DFT results

r2SCAN meta-GGA predicts that Ba2PdTeO6 (space group I4/m) has a total magnetic moment per formula unit of 0.00 μB.
r2SCAN+U predicts that CaMo2O4 (space group Pmmn) has a total magnetic moment per formula unit of 0.00 μB.